Compound & Space group & Functional & Result \\
\hline
Rb3K3PbBr8 & R-3m & r²SCAN+rVV10 shifted to the HSE06 gap & long-wavelength index of refraction 1.69; electronic dielectric constant 2.86; refractive index at a wavelength of 589 nm 1.73; optical birefringence (λ → ∞) 0.001; optical anisotropy Δn (589 nm) 0.001; ν_d 25 \\
ordered Na₁.₅Li₀.₅CeS₃ & C2/m, no. 12 & r²SCAN shifted to the HSE06 gap & long-wavelength index of refraction 2.36; electronic dielectric constant 5.55; refractive index at a wavelength of 589 nm 2.64; optical birefringence (λ → ∞) 0.189; optical anisotropy Δn (589 nm) 0.313; lowest photon energy with direct absorption coefficient α_dir ≥ 1 μm⁻¹ 2.57 eV \\
AgP₂O₆ & Cmcm, no. 63 & r²SCAN shifted to the HSE06 gap & long-wavelength index of refraction 2.11; electronic dielectric constant 4.43; refractive index at a wavelength of 589 nm 2.75; optical birefringence (λ → ∞) 0.762; optical anisotropy Δn (589 nm) 1.640; lowest photon energy with direct absorption coefficient α_dir ≥ 1 μm⁻¹ 2.46 eV \\
Al₂AmCmO₆ & Imm2, no. 44 & r²SCAN shifted to the HSE06 gap & long-wavelength index of refraction 2.06; electronic dielectric constant 4.26; refractive index at a wavelength of 589 nm 2.13; optical birefringence (λ → ∞) 0.061; optical anisotropy Δn (589 nm) 0.101; ν_d 15 \\
SbS₂₄I₃ & R3m, no. 160 & r²SCAN+rVV10 shifted to the HSE06 gap & long-wavelength index of refraction 2.32; electronic dielectric constant 5.36; refractive index at a wavelength of 589 nm 2.46; optical birefringence (λ → ∞) 0.414; optical anisotropy Δn (589 nm) 0.494; ν_d 12 \\
BiI3-type iron trichloride & - & r²SCAN+U+rVV10 shifted to the HSE06 gap & long-wavelength index of refraction 2.08; electronic dielectric constant 4.32; refractive index at a wavelength of 589 nm 2.24; optical birefringence (λ → ∞) 0.093; optical anisotropy Δn (589 nm) 0.145; ν_d 7.1 \\
RbMn2PuCl8 & R32 & r²SCAN+U+rVV10 shifted to the HSE06 gap & long-wavelength index of refraction 1.68; electronic dielectric constant 2.83; refractive index at a wavelength of 589 nm 1.70; optical birefringence (λ → ∞) 0.029; optical anisotropy Δn (589 nm) 0.031; ν_d 45 \\
WOF3 & C2/m & r²SCAN+U+rVV10 shifted to the HSE06 gap & long-wavelength index of refraction 2.94; electronic dielectric constant 8.64; optical birefringence (λ → ∞) 2.362; optical anisotropy Δn (589 nm) 0.510; lowest photon energy with direct absorption coefficient α_dir ≥ 1 μm⁻¹ 1.01 eV; calculated absorption onset relative to the band gap 0.30 eV \\
Na₃Mn₂PuO₆ & C2/m, no. 12 & r²SCAN+U shifted to the HSE06 gap & long-wavelength index of refraction 2.02; electronic dielectric constant 4.08; refractive index at a wavelength of 589 nm 1.80; optical birefringence (λ → ∞) 0.249; optical anisotropy Δn (589 nm) 0.444; lowest photon energy with direct absorption coefficient α_dir ≥ 1 μm⁻¹ 1.95 eV \\
Fe₇O₄(PO₄)₄ & P-1, no. 2 & r²SCAN+U shifted to the HSE06 gap & long-wavelength index of refraction 2.05; electronic dielectric constant 4.20; refractive index at a wavelength of 589 nm 1.85; optical birefringence (λ → ∞) 0.311; optical anisotropy Δn (589 nm) 0.784; lowest photon energy with direct absorption coefficient α_dir ≥ 1 μm⁻¹ 1.67 eV \\
Ca2HgO2Br2 & C2/m & r²SCAN shifted to the HSE06 gap & long-wavelength index of refraction 1.96; electronic dielectric constant 3.84; refractive index at a wavelength of 589 nm 2.01; optical birefringence (λ → ∞) 0.096; optical anisotropy Δn (589 nm) 0.110; ν_d 29 \\
Cs₂Sr(TeO₃)₂ & R-3m, no. 166 & r²SCAN shifted to the HSE06 gap & long-wavelength index of refraction 1.79; electronic dielectric constant 3.22; refractive index at a wavelength of 589 nm 1.83; optical birefringence (λ → ∞) 0.121; optical anisotropy Δn (589 nm) 0.136; ν_d 30 \\
C₆H₁₄N₄O₄S & C2/c, no. 15 & r²SCAN+rVV10 shifted to the HSE06 gap & long-wavelength index of refraction 1.62; electronic dielectric constant 2.63; refractive index at a wavelength of 589 nm 1.64; optical birefringence (λ → ∞) 0.102; optical anisotropy Δn (589 nm) 0.105; ν_d 62 \\
Rb2SeI2Cl4 & I4/m & r²SCAN+rVV10 shifted to the HSE06 gap & long-wavelength index of refraction 2.36; electronic dielectric constant 5.57; refractive index at a wavelength of 589 nm 2.91; optical birefringence (λ → ∞) 0.548; optical anisotropy Δn (589 nm) 1.350; lowest photon energy with direct absorption coefficient α_dir ≥ 1 μm⁻¹ 2.34 eV \\
PbFeBr5 & C2/c & r²SCAN+U+rVV10 shifted to the HSE06 gap & long-wavelength index of refraction 2.09; electronic dielectric constant 4.38; refractive index at a wavelength of 589 nm 2.29; optical birefringence (λ → ∞) 0.120; optical anisotropy Δn (589 nm) 0.140; lowest photon energy with direct absorption coefficient α_dir ≥ 1 μm⁻¹ 1.77 eV \\
Rb2Co2O3 & Pnma & r²SCAN+U shifted to the HSE06 gap & long-wavelength index of refraction 1.79; electronic dielectric constant 3.22; refractive index at a wavelength of 589 nm 1.86; optical birefringence (λ → ∞) 0.062; optical anisotropy Δn (589 nm) 0.080; ν_d 16 \\
ordered Rb₁.₅K₀.₅TlCl₃ & C2/m, no. 12 & r²SCAN+rVV10 shifted to the HSE06 gap & long-wavelength index of refraction 1.72; electronic dielectric constant 2.95; refractive index at a wavelength of 589 nm 1.75; optical birefringence (λ → ∞) 0.005; optical anisotropy Δn (589 nm) 0.006; ν_d 29 \\
Tl₅BiS₄ & C2/m, no. 12 & r²SCAN shifted to the HSE06 gap + spin-orbit coupling & long-wavelength index of refraction 3.63; electronic dielectric constant 13.2; refractive index at a wavelength of 589 nm 4.47; optical birefringence (λ → ∞) 0.030; optical anisotropy Δn (589 nm) 0.377; lowest photon energy with direct absorption coefficient α_dir ≥ 1 μm⁻¹ 0.97 eV \\
C14H12MnN6O6 & P21/c & r²SCAN+rVV10 shifted to the HSE06 gap & long-wavelength index of refraction 1.81; electronic dielectric constant 3.28; refractive index at a wavelength of 589 nm 1.86; optical birefringence (λ → ∞) 0.287; optical anisotropy Δn (589 nm) 0.317; ν_d 21 \\
MgPo(BO₃)₂ & R-3, no. 148 & r²SCAN shifted to the HSE06 gap & long-wavelength index of refraction 2.00; electronic dielectric constant 4.01; refractive index at a wavelength of 589 nm 2.05; optical birefringence (λ → ∞) 0.103; optical anisotropy Δn (589 nm) 0.115; ν_d 28 \\
NaTlFe₂Cl₈ & C2/m, no. 12 & r²SCAN+U+rVV10 shifted to the HSE06 gap & long-wavelength index of refraction 1.81; electronic dielectric constant 3.28; refractive index at a wavelength of 589 nm 1.88; optical birefringence (λ → ∞) 0.066; optical anisotropy Δn (589 nm) 0.077; ν_d 13 \\
C₄HCl₂NO₂ & P2₁/c, no. 14 & r²SCAN+rVV10 shifted to the HSE06 gap & long-wavelength index of refraction 1.82; electronic dielectric constant 3.32; refractive index at a wavelength of 589 nm 1.89; optical birefringence (λ → ∞) 0.462; optical anisotropy Δn (589 nm) 0.541; ν_d 13 \\
La₂PH₃ & P-3m1, no. 164 & r²SCAN shifted to the HSE06 gap & long-wavelength index of refraction 2.98; electronic dielectric constant 8.90; refractive index at a wavelength of 589 nm 3.74; optical birefringence (λ → ∞) 0.014; optical anisotropy Δn (589 nm) 0.074; lowest photon energy with direct absorption coefficient α_dir ≥ 1 μm⁻¹ 1.99 eV \\
Li₂MnGeBr₆ & R3, no. 146 & r²SCAN+U+rVV10 shifted to the HSE06 gap & long-wavelength index of refraction 2.12; electronic dielectric constant 4.48; refractive index at a wavelength of 589 nm 2.21; optical birefringence (λ → ∞) 0.001; optical anisotropy Δn (589 nm) 0.004; ν_d 16 \\